DFT results

| Compound | Space group | System | Method | Remark | Result |
|---|---|---|---|---|---|
| monoclinic aluminum niobate | - | niobium vacancy defect | r²SCAN with HSE06 band edges | - | (-/2-) thermodynamic transition level above the valence band edge 3.00 eV; (-/2-) thermodynamic transition level below the conduction band edge 2.11 eV |
| YAu2Ge2 | I4/mmm | - | DFT-r2SCAN | - | DOS at E_F with SOC 0.24 per eV per atom |
| B2Si2O7/SiGe gate stack | - | - | r²SCAN with hybrid band edges | a learned potential made the glass; this method failed its lab check | conduction-band offset ΔE_c (B2Si2O7 relative to SiGe) 4.119 eV; valence-band offset ΔE_v (hole barrier) 5.427 eV |
| interface of InGaAs (In content 25%) with In0.1875Al0.3125Ga0.5As0.875P0.125 on a (001) In0.25Al0.75As substrate | - | - | HSE06 with spin–orbit coupling | - | conduction band offset E_c(In0.1875Al0.3125Ga0.5As0.875P0.125) − E_c(In0.25Ga0.75As) 0.444 eV; valence band offset E_v(In0.25Ga0.75As) − E_v(In0.1875Al0.3125Ga0.5As0.875P0.125) 0.187 eV; computed band gap E_g of In0.25Ga0.75As 0.860 eV; computed band gap E_g of In0.1875Al0.3125Ga0.5As0.875P0.125 1.49 eV |
| PbCd5S6 | #146 | fixed PbCd5Se6 cell | optPBE-vdW | - | computed band-gap energy 0.8 eV |
| C10H12Nd2O14 | #2 | - | r²SCAN+rVV10 | - | bulk/shear modulus ratio 2.26; longitudinal speed of sound 4.28 km s⁻¹; speed of sound (transverse waves) 2.26 km s⁻¹; average speed of sound 2.53 km s⁻¹; Debye temperature (Θ_D) 353 K; amorphous limit of the lattice thermal conductivity 1.1 W m-1 K-1 |
| orthorhombic Ca2SnO4(101)/cubic SiGe(110) | - | - | r²SCAN+rVV10 | - | W_sep 1.58 J m-2; d_min (film–substrate) 1.62 Å; interfacial dipole -2.06 eV |
| BaAg3Pb | I4mm | - | DFT (LDA) | - | mean atomic volume 25 Å^3/atom |
| K2YNb5O15 | #65 | - | DFT-r2SCAN | - | electron density-of-states effective mass 1.3 m0; effective conduction band density of states (300 K) 3.6e+19 per cm³; energy distance from the lowest conduction band to the next 0.33 eV; effective hole mass 2.6 m0; m_dh* 5.5 m0; VB effective density of states at 300 K 3.3e+20 per cm³ |
| Ag2OF3 | P-1 | - | r²SCAN+rVV10 | - | C11 170 GPa; C12 43.2 GPa; C13 42.7 GPa; C22 85.3 GPa; C23 45.3 GPa; C33 53.1 GPa |
| TaPd5Al4 | #123 | - | DFT-r2SCAN | - | C11 228 GPa; C12 153 GPa; C13 166 GPa; C33 215 GPa; C44 103 GPa; C66 81.4 GPa |
| K2Au2SnS4 | #2 | nitrogen at the sulfur position, Wyckoff position 2i (0.28, 0.41, 0.78), at the chemical potential limit that most favours the defect | r²SCAN+rVV10 with HSE06 band edges | - | formation energy ΔE_f with the Fermi level at the center of the bandgap 3.50 eV |